First-principles data

According to DFT-r2SCAN, Pt$_{4}$Al$_{3}$Ge$_{4}$ in R$\bar{3}$m has a cell volume V (hexagonal axes) of 561.0 Å³ and a number of formula units Z of 3.
According to MACE-MPA-0 (machine-learned potential), Mg$_{2}$AlGaAs$_{2}$O$_{2}$ in Pc has a cell volume V of 276.8 Å³, a number of atoms in the cell of 16 and a volume per atom of 17.30 Å³.
According to DFT-r2SCAN, TiPd$_{12}$Ag$_{3}$ in P4/mmm has a cell volume V of 244.5 Å³, a number of formula units Z of 1 and a volume per atom of 15.28 Å³.
According to PET-OMAD-S (machine-learned potential), CaPd$_{5}$ in P6/mmm has a cell volume V (Z = 1) of 105.0 Å³ and a volume per atom of 17.50 Å³.
According to DFT-r2SCAN, Th$_{2}$BeC$_{2}$ in I4/mmm has a cell volume V (10 atoms) of 171.1 Å³ and a volume per atom of 17.11 Å³.
At the DFT-r2SCAN level, Al$_{3}$BC in P6$_{3}$/mmc shows a cell volume V of 120.8 Å³ and a number of formula units Z of 2.
At the r2SCAN+U level, Rb$_{4}$Cu$_{2}$HgO$_{4}$ in Pmna shows a cell volume V (Z = 4) of 1005 Å³.
According to PBE+D3(BJ), W2Mo2Se7Te in P3m1 has a cell volume V of 243.8 Å³, a number of formula units Z of 1 and a volume per atom of 20.32 Å³.
At the DFT-PBEsol level, Hf$_{2}$WSi$_{3}$C$_{6}$ in P3m1 shows a cell volume V of 149.3 Å³ and a number of atoms in the cell of 12.
At the DFT-PBEsol level, CaGa$_{2}$Te$_{4}$ in P$\bar{4}$2m shows a cell volume V of 250.9 Å³ and a number of formula units Z of 1.
According to DFT-r2SCAN, ZnGa$_{2}$SiN$_{4}$ in Pmm2 has a cell volume V of 87.15 Å³, a number of formula units Z of 1 and a volume per atom of 10.89 Å³.
At the vdW-DF2 level, BeMg$_{3}$S$_{4}$ in I$\bar{4}$2m shows a cell volume V (16 atoms) of 338.1 Å³ and a volume per atom of 21.13 Å³.
At the WC level, Mg$_{5}$ScPd$_{3}$Zn$_{3}$ in Imm2 shows a cell volume V (Z = 2) of 396.7 Å³.
At the DFT-PBE level, RhBi3 in Pnma shows a cell volume V (Z = 4) of 449.6 Å³ and a volume per atom of 28.10 Å³.
According to MACE-MPA-0+D3(BJ) (machine-learned potential), CuF$_{2}$ in Pbca has a cell volume V (Z = 4) of 141.2 Å³.
According to HSE03, Sr$_{2}$PtAuZn$_{12}$ in I4/mmm has a cell volume V (Z = 2) of 641.8 Å³ and a volume per atom of 20.06 Å³.
According to PBE+U, Gd2GeMoO8 in I-4 has a cell volume V (24 atoms) of 304.8 Å³.
At the DFT-r2SCAN level, Sr$_{2}$YAg$_{2}$ in P4/mbm shows a cell volume V of 314.6 Å³, a number of formula units Z of 2 and a volume per atom of 31.46 Å³.
At the optB88-vdW level, ZrTe$_{2}$ in P$\bar{3}$m1 shows a cell volume V (Z = 1) of 95.57 Å³.
According to r2SCAN+rVV10, Ba4PtLi in C2/m has a cell volume V (12 atoms) of 601.9 Å³ and a volume per atom of 50.15 Å³.
According to DFT-PBEsol, LuTaSe4 in P2/c has a cell volume V of 283.0 Å³ and a number of atoms in the cell of 12.
According to r2SCAN+rVV10, CuBe$_{2}$BS$_{4}$ in I$\bar{4}$2m has a cell volume V of 226.6 Å³, a number of atoms in the cell of 16 and a volume per atom of 14.16 Å³.
According to rigid-ion Morse (force field), MgCo$_{2}$O$_{3}$ in C2/m has a cell volume V (Z = 4) of 229.0 Å³.
At the SevenNet-0 (machine-learned potential) level, KHS in P21/m shows a cell volume V of 144.4 Å³ and a number of atoms in the cell of 6.
According to r2SCAN+rVV10, Rb$_{5}$Sb$_{4}$ in C2/m has a cell volume V (Z = 2) of 775.8 Å³.
At the MACE-MPA-0 (machine-learned potential) level, Nb$_{2}$NiSi$_{2}$ in Immm shows a cell volume V of 142.0 Å³, a number of formula units Z of 2 and a volume per atom of 14.20 Å³.
At the DFT-HSE06 level, As$_{3}$AlN$_{3}$P in P3m1 shows a cell volume V of 149.3 Å³ and a number of formula units Z of 1.
According to DFT-r2SCAN, Ni$_{2}$PtGe in P4/mmm has a cell volume V (Z = 1) of 49.92 Å³ and a volume per atom of 12.48 Å³.
At the r2SCAN+U+rVV10 level, Tl$_{3}$CoCl$_{6}$ in Cmc2$_{1}$ shows a cell volume V (Z = 4) of 1179 Å³ and a volume per atom of 29.48 Å³.
According to DFT-r2SCAN, Li$_{2}$SrCaGa$_{2}$N$_{4}$ in P2$_{1}$/c has a cell volume V (40 atoms) of 495.2 Å³.
At the r2SCANh level, Bi$_{16}$Sc$_{15}$AsO$_{48}$ in R3 shows a cell volume V (hexagonal axes, 240 atoms) of 3331 Å³ and a volume per atom of 13.88 Å³.
According to DFT-PBE, Al$_{3}$B$_{5}$C in Amm2 has a cell volume V of 156.7 Å³ and a number of formula units Z of 2.